Compound; Symmetry; Method; Powder d [pm/V]; Largest d with pump and harmonic polarised alike [pm/V]; Miller ratio [pm/V]
ordered RuAs1.5P0.5; Pm; r²SCAN; 52.2; 76.9; 0.009
CaTi2O5; C2; r²SCAN; 5.41; 11.4; 0.093
Mg3Si4O10(O2); Cc; r²SCAN; 0.01; 0.01; 0.003